compound	symmetry	case	theory	remark	result
Pt3Mg2Ge	P63/mmc, #194	-	r²SCAN	-	interband part of Im ε(ω) at a photon energy of 0.5 eV 41; interband part of Im ε(ω) at a photon energy of 0.75 eV 34; interband part of Im ε(ω) at a photon energy of 1 eV 34; interband part of Im ε(ω) at a photon energy of 1.25 eV 31; interband part of Im ε(ω) at a photon energy of 1.5 eV 32; interband part of Im ε(ω) at a photon energy of 2 eV 18
Sn4Rh3NiSr2	P-4m2, #115	-	r²SCAN	-	unscreened plasma frequency 4.04 eV; square root of the mean-square Fermi velocity 4.53 ×10⁵ m/s; ρλ 14.5 ×10⁻¹⁶ Ω m²; min. plasma freq. 2.52 eV; maximum Drude plasma frequency 4.61 eV; product of bulk resistivity and mean free path (ρ_0λ) along the optimal axis 11.1 ×10⁻¹⁶ Ω m²
Pd6Ge2Si	P-6, #174	-	LDA	-	near-Fermi-level density of states (DOS, window half-width ≈ 0.2 eV) 0.202 states/eV per atom
Cd2Na3SbS6	C2/m, #12	-	r²SCAN	-	centroid of the occupied S 3p PDOS (E_VBM = 0) -1.90 eV
glassy HfNbOx (Hf:Nb = 95:5)	-	-	r2SCAN+rVV10	a learned potential made the glass	Cahill–Pohl κ_min at 300 K 0.95 W/m·K; high-T Cahill-Watson-Pohl minimum thermal conductivity 1.1 W/m·K; v_L 5.01 km s⁻¹; shear-wave velocity V_S 2.56 km s⁻¹
Zn2Ag4Ca	I4/mmm, #139	-	GGA-PBEsol	-	near-Fermi-level density of states (DOS, window half-width ≈ 0.2 eV) 0.355 states/eV per atom; VRH shear modulus G 18.40 GPa; polycrystalline Young's modulus (Hill) 51.51 GPa; elastic stiffness c11 102.7 GPa; elastic stiffness c12 86.93 GPa; elastic stiffness c13 58.43 GPa
B2S2O9	C2	-	r2SCAN+rVV10	-	vertical distance between the top and bottom atoms of a layer 7.13 angstrom; bulk interlayer spacing 8.42 angstrom; distance of closest approach between atoms of different layers 2.84 angstrom
CdAgYF6	P42nm, #102	-	HSE	-	computed min. direct gap 4.29 eV; computed E_gap with SO coupling 4.08 eV
CrCaP2O7	P-1, #2	T = 300 K	r2SCAN+U	-	lattice component of thermal conductivity (κ_l) 3.6 W/m·K; isotope-pure lattice thermal conductivity (LTC) 3.6 W/m·K; lattice contribution to the thermal conductivity with 100 nm grains 2.9 W/m·K; thermal diffusivity due to phonons 1.6 mm²/s; volumetric heat capacity at constant volume 2.26 MJ/(m³ K); specific-heat-weighted anharmonic phonon linewidth in percent of frequency 2.1
monoclinic zirconium(IV) oxide	-	pair made of interstitial O and Nb incorporated on the Zr sublattice	r²SCAN	Nb_Zr–O_i(-3) is lower with its parts further apart; the host may rearrange around Nb_Zr–O_i(-3)	E_b (positive = bound) for (Nb_Zr–O_i)^{-3} formed from Nb_Zr^{-1} + O_i^{-2} -0.03 eV
GaPt3La2Ge4	P-4m2, #115	-	r²SCAN	-	average Bader volume per La atom 21.4 Å³; average Bader volume per Pt atom 23.5 Å³; average Bader volume per Ga atom 16.8 Å³; average Bader volume per Ge atom 16.6 Å³
Ta9Co2S6	P-62m, #189	-	r²SCAN	-	interband part of Im ε(ω) at a photon energy of 3 eV 13; interband part of Im ε(ω) at a photon energy of 5 eV 9.7
BaCaTe4	P4/nbm	-	r2SCAN+rVV10	-	energy above the convex hull 34 meV per atom; cohesive energy E_c 3.74 eV/atom; crystallographic density D_x 5.50 g/cm^3; formation energy E_f calculated with spin–orbit coupling (SOC) -1.324 eV/atom
Ti3B3N	Cmcm	-	r²SCAN	metallic, and in good metals electrons carry most of the heat	carrier thermal conductivity at 300 K according to the Wiedemann–Franz law 20 W/m·K; B/G 1.29; longitudinal acoustic velocity 10.3 km s⁻¹; transverse wave speed c_T 6.35 km s⁻¹; v_m 7.01 km s⁻¹; Debye characteristic temperature 988 K; amorphous limit of the lattice thermal conductivity 2.9 W/m·K
calcium metagermanate	I41/a, #88	Cr incorporated on the Ge sublattice, 4a site, fractional coordinates 0, 0.25, 0.12, growth limit where the defect forms most readily	r2SCAN with HSE06 band edges	further charges may be stable	E_f(q = +2, E_F = E_VBM) -3.86 eV
hexagonal Pt2Si3(10-10)/cubic AgBr(100) interface	-	-	r2SCAN+rVV10	this method failed a lab check: work of separation	work of separation per unit area 1.10 J/m^2